W2Si3P6Se (P3m1) by rev-vdW-DF2 => total magnetic moment per atom 0.00 μ_B/atom
Ca2PtN2 (C2/m) by r2SCAN+rVV10 => total magnetic moment per atom 0.00 μ_B/atom
SrCoF6 (R-3m), +2.25% [1-100] uniaxial strain by HSE06 (remark: doubtful: a missing or small moment may come from starting with too little spin, or none) => total magnetic moment per atom 0.12 μ_B/atom
ScNi15Zn4 (P4/mmm) by r2SCAN => total magnetic moment per atom 0.33 μ_B/atom
Li2ZnGa (F-43m) by r2SCAN => total magnetic moment per atom 0.00 μ_B/atom
RuAl4Ni5 (P3m1) by PBEsol => total magnetic moment per atom 0.19 μ_B/atom
ZrCo4Pt (F-43m) by r2SCAN => total magnetic moment per atom 1.12 μ_B/atom
Ir6InSn2B3 (Pmma) by r2SCAN => total magnetic moment per atom 0.00 μ_B/atom